At the HSE06 with spin–orbit coupling level, p-type conduction in C8H8BF2LiN2O4 in No. 11 (remark: The holes are so heavy that they may hop rather than move in bands, which the calculation assumes) shows a Seebeck coefficient at 300 K and a carrier concentration of 1e+18 cm⁻³ of 754 μV K⁻¹, a Seebeck coefficient at 300 K and a carrier concentration of 1e+19 cm⁻³ of 556 μV K⁻¹, a Seebeck coefficient at 300 K and a carrier concentration of 1e+20 cm⁻³ of 357 μV K⁻¹ and a Seebeck coefficient at 300 K and a carrier concentration of 1e+21 cm⁻³ of 156 μV K⁻¹.
According to r2SCAN with spin–orbit coupling, electron transport in ZnCuLaP2 in No. 156 (remark: The undoped crystal's own electrons and holes change the coefficient by 10 μV/K or more up to 10¹⁸ per cm³ at 300 K, up to 10¹⁹ at 600 K and up to 10²⁰ at 900 K, and the second set's often at heavier doping and lower temperature too. Those values hang on the gap, and on giving electrons and holes the same relaxation time. r2SCAN usually makes a gap too narrow. HSE06 gives these bands a gap of 0.48 eV) has a Seebeck coefficient at 300 K and a carrier concentration of 1e+18 cm⁻³ of -463 μV K⁻¹, a Seebeck coefficient at 300 K and a carrier concentration of 1e+19 cm⁻³ of -296 μV K⁻¹, a Seebeck coefficient at 300 K and a carrier concentration of 1e+20 cm⁻³ of -123 μV K⁻¹ and a Seebeck coefficient at 300 K and a carrier concentration of 1e+21 cm⁻³ of -34 μV K⁻¹.
According to HSE06 with spin–orbit coupling, electron transport in stannum indium sulfide in No. 160 has a Seebeck coefficient at 300 K and a carrier concentration of 1e+18 cm⁻³ of -259 μV K⁻¹, a Seebeck coefficient at 300 K and a carrier concentration of 1e+19 cm⁻³ of -98 μV K⁻¹ and a Seebeck coefficient at 300 K and a carrier concentration of 1e+20 cm⁻³ of -27 μV K⁻¹.
At the r2SCAN with spin–orbit coupling level, holes in KF in Fm-3m (remark: The holes are so heavy that they may hop rather than move in bands, which the calculation assumes) shows a Seebeck coefficient at 300 K and a carrier concentration of 1e+18 cm⁻³ of 894 μV K⁻¹, a Seebeck coefficient at 300 K and a carrier concentration of 1e+19 cm⁻³ of 696 μV K⁻¹, a Seebeck coefficient at 300 K and a carrier concentration of 1e+20 cm⁻³ of 498 μV K⁻¹ and a Seebeck coefficient at 300 K and a carrier concentration of 1e+21 cm⁻³ of 307 μV K⁻¹.
At the r2SCAN with spin–orbit coupling level, holes in SrGeO4H2 in I-42d (remark: The holes are so heavy that they may hop rather than move in bands, which the calculation assumes) shows a Seebeck coefficient at 300 K and a carrier concentration of 1e+18 cm⁻³ of 781 μV K⁻¹, a Seebeck coefficient at 300 K and a carrier concentration of 1e+19 cm⁻³ of 583 μV K⁻¹, a Seebeck coefficient at 300 K and a carrier concentration of 1e+20 cm⁻³ of 385 μV K⁻¹ and a Seebeck coefficient at 300 K and a carrier concentration of 1e+21 cm⁻³ of 192 μV K⁻¹.
According to HSE06 with spin–orbit coupling, holes in Cu2ZnSiTe2Se2 in C2 has a Seebeck coefficient at 300 K and a carrier concentration of 1e+18 cm⁻³ of 436 μV K⁻¹, a Seebeck coefficient at 300 K and a carrier concentration of 1e+19 cm⁻³ of 253 μV K⁻¹, a Seebeck coefficient at 300 K and a carrier concentration of 1e+20 cm⁻³ of 115 μV K⁻¹ and a Seebeck coefficient at 300 K and a carrier concentration of 1e+21 cm⁻³ of 46 μV K⁻¹.
At the HSE06 with spin–orbit coupling level, electrons in Y2O2(O2) in C2/m shows a Seebeck coefficient at 300 K and a carrier concentration of 1e+18 cm⁻³ of -632 μV K⁻¹, a Seebeck coefficient at 300 K and a carrier concentration of 1e+19 cm⁻³ of -435 μV K⁻¹, a Seebeck coefficient at 300 K and a carrier concentration of 1e+20 cm⁻³ of -245 μV K⁻¹ and a Seebeck coefficient at 300 K and a carrier concentration of 1e+21 cm⁻³ of -90 μV K⁻¹.
At the HSE06 with spin–orbit coupling level, p-type conduction in caesium pertechnetate in No. 62 (remark: The holes are so heavy that they may hop rather than move in bands, which the calculation assumes) shows a Seebeck coefficient at 300 K and a carrier concentration of 1e+18 cm⁻³ of 797 μV K⁻¹, a Seebeck coefficient at 300 K and a carrier concentration of 1e+19 cm⁻³ of 599 μV K⁻¹, a Seebeck coefficient at 300 K and a carrier concentration of 1e+20 cm⁻³ of 401 μV K⁻¹ and a Seebeck coefficient at 300 K and a carrier concentration of 1e+21 cm⁻³ of 209 μV K⁻¹.
At the r2SCAN with spin–orbit coupling level, electron transport in Sn2BaS3 in No. 11 shows a Seebeck coefficient at 300 K and a carrier concentration of 1e+18 cm⁻³ of -519 μV K⁻¹, a Seebeck coefficient at 300 K and a carrier concentration of 1e+19 cm⁻³ of -321 μV K⁻¹ and a Seebeck coefficient at 300 K and a carrier concentration of 1e+20 cm⁻³ of -128 μV K⁻¹.
At the r2SCAN with spin–orbit coupling level, p-type conduction in low-barium disilicate (remark: The holes are so heavy that they may hop rather than move in bands, which the calculation assumes) shows a Seebeck coefficient at 300 K and a carrier concentration of 1e+18 cm⁻³ of 729 μV K⁻¹, a Seebeck coefficient at 300 K and a carrier concentration of 1e+19 cm⁻³ of 531 μV K⁻¹, a Seebeck coefficient at 300 K and a carrier concentration of 1e+20 cm⁻³ of 334 μV K⁻¹ and a Seebeck coefficient at 300 K and a carrier concentration of 1e+21 cm⁻³ of 150 μV K⁻¹.
According to r2SCAN with spin–orbit coupling, electron transport in Ga7Cs in No. 166 (remark: The undoped crystal's own electrons and holes change the coefficient by 10 μV/K or more up to 10²¹ per cm³ at 300 K, up to 10²¹ at 600 K and up to 10²¹ at 900 K, and the second set's often at heavier doping and lower temperature too. Those values hang on the overlap, and on giving electrons and holes the same relaxation time. r2SCAN can close a real gap. HSE06 gives these bands no gap) has a Seebeck coefficient at 300 K and a carrier concentration of 1e+18 cm⁻³ of -28 μV K⁻¹, a Seebeck coefficient at 300 K and a carrier concentration of 1e+19 cm⁻³ of -28 μV K⁻¹, a Seebeck coefficient at 300 K and a carrier concentration of 1e+20 cm⁻³ of -27 μV K⁻¹ and a Seebeck coefficient at 300 K and a carrier concentration of 1e+21 cm⁻³ of -14 μV K⁻¹.
According to HSE06 with spin–orbit coupling, p-type conduction in lanarkite-type Pb2O5Se has a Seebeck coefficient at 300 K and a carrier concentration of 1e+18 cm⁻³ of 625 μV K⁻¹, a Seebeck coefficient at 300 K and a carrier concentration of 1e+19 cm⁻³ of 427 μV K⁻¹, a Seebeck coefficient at 300 K and a carrier concentration of 1e+20 cm⁻³ of 231 μV K⁻¹ and a Seebeck coefficient at 300 K and a carrier concentration of 1e+21 cm⁻³ of 57 μV K⁻¹.
At the HSE06 with spin–orbit coupling level, electron transport in NbSr2N3 in No. 15 shows a Seebeck coefficient at 300 K and a carrier concentration of 1e+18 cm⁻³ of -702 μV K⁻¹, a Seebeck coefficient at 300 K and a carrier concentration of 1e+19 cm⁻³ of -504 μV K⁻¹, a Seebeck coefficient at 300 K and a carrier concentration of 1e+20 cm⁻³ of -307 μV K⁻¹ and a Seebeck coefficient at 300 K and a carrier concentration of 1e+21 cm⁻³ of -114 μV K⁻¹.
At the r2SCAN with spin–orbit coupling level, electron transport in Sn2Be2As3P in No. 5 (remark: The undoped crystal's own electrons and holes change the coefficient by 10 μV/K or more up to 10¹⁸ per cm³ at 900 K, and the second set's often at heavier doping and lower temperature too. Those values hang on the gap, and on giving electrons and holes the same relaxation time. r2SCAN usually makes a gap too narrow. HSE06 gives these bands a gap of 1.26 eV) shows a Seebeck coefficient at 300 K and a carrier concentration of 1e+18 cm⁻³ of -444 μV K⁻¹, a Seebeck coefficient at 300 K and a carrier concentration of 1e+19 cm⁻³ of -251 μV K⁻¹, a Seebeck coefficient at 300 K and a carrier concentration of 1e+20 cm⁻³ of -93 μV K⁻¹ and a Seebeck coefficient at 300 K and a carrier concentration of 1e+21 cm⁻³ of -50 μV K⁻¹.
At the r2SCAN with spin–orbit coupling level, electron transport in Sr3TeS2 in No. 164 shows a Seebeck coefficient at 300 K and a carrier concentration of 1e+18 cm⁻³ of -494 μV K⁻¹, a Seebeck coefficient at 300 K and a carrier concentration of 1e+19 cm⁻³ of -298 μV K⁻¹, a Seebeck coefficient at 300 K and a carrier concentration of 1e+20 cm⁻³ of -123 μV K⁻¹ and a Seebeck coefficient at 300 K and a carrier concentration of 1e+21 cm⁻³ of -31 μV K⁻¹.
At the r2SCAN with spin–orbit coupling level, electrons in Ba3CaSe4 in Cmmm shows a Seebeck coefficient at 300 K and a carrier concentration of 1e+18 cm⁻³ of -469 μV K⁻¹, a Seebeck coefficient at 300 K and a carrier concentration of 1e+19 cm⁻³ of -280 μV K⁻¹, a Seebeck coefficient at 300 K and a carrier concentration of 1e+20 cm⁻³ of -124 μV K⁻¹ and a Seebeck coefficient at 300 K and a carrier concentration of 1e+21 cm⁻³ of -33 μV K⁻¹.
At the r2SCAN with spin–orbit coupling level, electron transport in zinc tungsten oxide in No. 14 (remark: The undoped crystal's own electrons and holes change the coefficient by 10 μV/K or more up to 10¹⁸ per cm³ at 900 K, and the second set's often at heavier doping and lower temperature too. Those values hang on the gap, and on giving electrons and holes the same relaxation time. r2SCAN usually makes a gap too narrow. HSE06 gives these bands a gap of 2.03 eV) shows a Seebeck coefficient at 300 K and a carrier concentration of 1e+18 cm⁻³ of -492 μV K⁻¹, a Seebeck coefficient at 300 K and a carrier concentration of 1e+19 cm⁻³ of -299 μV K⁻¹, a Seebeck coefficient at 300 K and a carrier concentration of 1e+20 cm⁻³ of -134 μV K⁻¹ and a Seebeck coefficient at 300 K and a carrier concentration of 1e+21 cm⁻³ of -25 μV K⁻¹.
At the r2SCAN with spin–orbit coupling level, electron transport in stannic sulfide in No. 166 shows a Seebeck coefficient at 300 K and a carrier concentration of 1e+18 cm⁻³ of -568 μV K⁻¹, a Seebeck coefficient at 300 K and a carrier concentration of 1e+19 cm⁻³ of -371 μV K⁻¹, a Seebeck coefficient at 300 K and a carrier concentration of 1e+20 cm⁻³ of -184 μV K⁻¹ and a Seebeck coefficient at 300 K and a carrier concentration of 1e+21 cm⁻³ of -45 μV K⁻¹.
According to HSE06 with spin–orbit coupling, electron transport in Cd3O2Cl2 in No. 14 has a Seebeck coefficient at 300 K and a carrier concentration of 1e+18 cm⁻³ of -319 μV K⁻¹, a Seebeck coefficient at 300 K and a carrier concentration of 1e+19 cm⁻³ of -140 μV K⁻¹ and a Seebeck coefficient at 300 K and a carrier concentration of 1e+20 cm⁻³ of -37 μV K⁻¹.
At the HSE06 with spin–orbit coupling level, electron transport in Ti2La2O5S2 in No. 139 shows a Seebeck coefficient at 300 K and a carrier concentration of 1e+18 cm⁻³ of -560 μV K⁻¹, a Seebeck coefficient at 300 K and a carrier concentration of 1e+19 cm⁻³ of -362 μV K⁻¹, a Seebeck coefficient at 300 K and a carrier concentration of 1e+20 cm⁻³ of -171 μV K⁻¹ and a Seebeck coefficient at 300 K and a carrier concentration of 1e+21 cm⁻³ of -29 μV K⁻¹.
At the HSE06 with spin–orbit coupling level, p-type conduction in melilite-type distrontium zinc disilicate shows a Seebeck coefficient at 300 K and a carrier concentration of 1e+18 cm⁻³ of 613 μV K⁻¹, a Seebeck coefficient at 300 K and a carrier concentration of 1e+19 cm⁻³ of 416 μV K⁻¹ and a Seebeck coefficient at 300 K and a carrier concentration of 1e+20 cm⁻³ of 223 μV K⁻¹.
At the r2SCAN with spin–orbit coupling level, electron transport in tetragonal lanthanum oxide fluoride shows a Seebeck coefficient at 300 K and a carrier concentration of 1e+18 cm⁻³ of -769 μV K⁻¹, a Seebeck coefficient at 300 K and a carrier concentration of 1e+19 cm⁻³ of -571 μV K⁻¹, a Seebeck coefficient at 300 K and a carrier concentration of 1e+20 cm⁻³ of -374 μV K⁻¹ and a Seebeck coefficient at 300 K and a carrier concentration of 1e+21 cm⁻³ of -184 μV K⁻¹.
According to r2SCAN with spin–orbit coupling, p-type conduction in Ga2Ca2GeO7 in No. 4 (remark: The holes are so heavy that they may hop rather than move in bands, which the calculation assumes) has a Seebeck coefficient at 300 K and a carrier concentration of 1e+18 cm⁻³ of 701 μV K⁻¹, a Seebeck coefficient at 300 K and a carrier concentration of 1e+19 cm⁻³ of 502 μV K⁻¹, a Seebeck coefficient at 300 K and a carrier concentration of 1e+20 cm⁻³ of 306 μV K⁻¹ and a Seebeck coefficient at 300 K and a carrier concentration of 1e+21 cm⁻³ of 125 μV K⁻¹.
At the HSE06 with spin–orbit coupling level, p-type conduction in ilmenite silver metaantimonate shows a Seebeck coefficient at 300 K and a carrier concentration of 1e+18 cm⁻³ of 758 μV K⁻¹, a Seebeck coefficient at 300 K and a carrier concentration of 1e+19 cm⁻³ of 560 μV K⁻¹, a Seebeck coefficient at 300 K and a carrier concentration of 1e+20 cm⁻³ of 362 μV K⁻¹ and a Seebeck coefficient at 300 K and a carrier concentration of 1e+21 cm⁻³ of 170 μV K⁻¹.